Computed values

When fcc Fe (space group Fm-3m, No. 225) is calculated with PBEsol (remark: not the ground state; doubtful), the cell volume V is 39.58 Å³, the number of atoms in the cell is 4 and the volume per atom is 9.895 Å³.
We ran LAK on AlInB2O6 (space group R-3) and found that its conventional cell volume (hexagonal axes) is 278.6 Å³ and its number of formula units Z is 3.
We ran r2SCAN on KHF2 (space group R-3m, No. 166) and found that its unit cell volume (hexagonal axes, 12 atoms) is 204.1 Å³.
When Nb3Mo2CN4 (space group Amm2, No. 38) is calculated with SevenNet-0 (machine-learned potential), the unit-cell volume is 217.3 Å³, the number of formula units Z is 2 and the volume per atom is 10.87 Å³.
When Rb2Cu3PaCl12 (space group C2/m, No. 12) is calculated with r²SCAN+U+rVV10, the unit cell volume is 1031 Å³ and the number of formula units Z is 2.
When LiCrTiO4 (space group Imma) is calculated with r2SCAN, the conventional cell volume (28 atoms) is 285.6 Å³ and the volume per atom is 10.20 Å³.
When AlInGa6P2As6 (space group Cm, No. 8) is calculated with GFN1-xTB (tight binding), the unit cell volume (32 atoms) is 750.2 Å³.
We ran vdW-DF3-opt1 on Zn6SnSiNF (space group F-43m, No. 216) and found that its unit-cell volume is 619.9 Å³ and its number of atoms in the cell is 40.
When MgO (space group R-3m, No. 166) is calculated with rigid-ion Morse (force field), the unit cell volume (hexagonal axes, 48 atoms) is 461.0 Å³.
When Sn3SeTe2 (space group I4/mmm) is calculated with WC, the unit cell volume (12 atoms) is 363.6 Å³.
When ScO2 (space group P-1, No. 2) is calculated with r²SCAN+D3(BJ), the unit-cell volume (Z = 3) is 97.52 Å³.
When Li2ZnGe (space group F-43m, No. 216) is calculated with PET-OMAD-S (machine-learned potential), the volume of the unit cell (Z = 4) is 224.0 Å³.